Calculated properties

At the PBE level, tetragonal TiPbO<sub>3</sub> (space group No. 140) shows a unit cell volume of 249.9 Å³ and a number of atoms in the cell of 20.